Simulation summary

Compound, Symmetry, Theory, Remark, Result
GeO2, #46, SevenNet-l3i5 (machine-learned potential), -, cell volume V 482.3 Å³; number of formula units Z 8
TiZr2Zn, R-3m, DFT-PBE, -, conventional cell volume (hexagonal axes) 233.8 Å³; number of atoms in the cell 12
V3Cr2S4, #8, DFT (r2SCAN), -, unit cell volume 287.6 Å³; number of formula units Z 2
AgPdSc2, #123, DFT-PBEsol, -, unit cell volume (4 atoms) 73.56 Å³
Pd3TeS2Se3, #156, HSE06+D3(BJ), -, cell volume V 164.8 Å³; number of atoms in the cell 9
Mo2VTiO6, #146, DFT (r2SCAN), "doubtful: the run may have ended in a false, metastable or unconverged electronic or spin state", "unit cell volume (hexagonal axes, Z = 3) 314.8 Å³"
In3Al2N3P2, R3m, HISS, -, unit cell volume (hexagonal axes) 501.4 Å³; number of atoms in the cell 30; volume per atom 16.71 Å³
InCuIrHf, #216, PET-OMAD-S (machine-learned potential), -, unit-cell volume (16 atoms) 262.5 Å³
Zr3Pt3ZnGa2, Amm2, PET-MAD-S 1.6 (machine-learned potential), -, conventional cell volume (18 atoms) 315.4 Å³
LaPdAuSn2, P4/nmm, DFT (r2SCAN), -, volume of the unit cell 237.1 Å³; number of atoms in the cell 10
Ca2Bi2P3O12Cl, #1, DFT (r2SCAN), -, unit cell volume 290.2 Å³; number of atoms in the cell 20
IrPd3Al4, P4/mmm, DFT-PBEsol, -, cell volume 111.2 Å³; number of atoms in the cell 8